DFT results

* V4ZrCu12Se16 (I-43m, No. 217): r²SCAN conventional cell volume (66 atoms) 1439 Å³
* GaSbTeO6 (P312, No. 149): LDA (remark: doubtful: it relaxed to a cell whose proportions differ from the given one's by over 8%) unit cell volume 127.9 Å³, number of atoms in the cell 9
* Ta4SbSe (Pmma, No. 51): r²SCAN unit cell volume 249.5 Å³, number of formula units Z 2
* Zn3Mg3S2Te4 (P1, No. 1): HISS conventional cell volume (Z = 1) 327.4 Å³
* Co3MoW2 (Pmm2, No. 25): r²SCAN volume of the conventional unit cell 77.84 Å³, number of atoms in the cell 6, volume per atom 12.97 Å³
* Ga2Al3YN6 (Pmm2, No. 25): GGA-PBE unit-cell volume 121.3 Å³, number of atoms in the cell 12
* ZnCd2MgS4 (P3m1, No. 156): r²SCAN volume of the conventional unit cell 185.8 Å³, number of atoms in the cell 8
* TiCaKBr6 (C2/c, No. 15): r2SCAN+U+rVV10 unit-cell volume (Z = 4) 1194 Å³, volume per atom 33.16 Å³
* chalcopyrite In0.5Ga0.5As: HSE06 unit cell volume 408.9 Å³, number of atoms in the cell 16
* InBP2 (R3m, No. 160): GGA-PBE unit cell volume (hexagonal axes) 221.9 Å³, number of formula units Z 3
* In3AuLa (I4mm, No. 107): r²SCAN conventional cell volume 254.8 Å³, number of formula units Z 2, volume per atom 25.48 Å³
* Pb2SeTe (P-4m2): PBE+D3 unit cell volume (4 atoms) 175.0 Å³
* AlLiSi (F-43m, No. 216): r2SCAN+rVV10 unit cell volume 206.3 Å³, number of atoms in the cell 12
* calcium carbide-II: LDA volume of the conventional unit cell (Z = 4) 178.5 Å³
* TiTa5Ge3 (R3): r²SCAN volume of the unit cell (hexagonal axes, Z = 3) 484.2 Å³
* Cr7Si (Pm-3, No. 200): MACE-MPA-0 (machine-learned potential) cell volume 92.97 Å³, number of atoms in the cell 8
* GaCuPd (C2/m, No. 12): r²SCAN volume of the conventional unit cell (12 atoms) 163.3 Å³
* Nb2Sr3As4 (C2/m, No. 12): r²SCAN volume of the unit cell (Z = 2) 484.2 Å³
* MgAg2SnS4 (I-42m): vdW-DF2 volume of the unit cell 428.3 Å³, number of formula units Z 2, volume per atom 26.77 Å³
* Tc2U (Cmcm, No. 63): r²SCAN volume of the unit cell 426.0 Å³, number of atoms in the cell 24, volume per atom 17.75 Å³
* VTl2Br2Cl4 (C2/m, No. 12): r2SCAN+U+rVV10 unit-cell volume (18 atoms) 478.1 Å³, volume per atom 26.56 Å³
* AgCu5 (P2/m, No. 10): HSE06 cell volume V (Z = 1) 77.89 Å³
* MoSnS2Se2 (Pm, No. 6): rVV10 cell volume (Z = 1) 141.8 Å³
* Ga2Pt2SrBa (P-3m1, No. 164): r²SCAN volume of the unit cell 152.8 Å³, number of atoms in the cell 6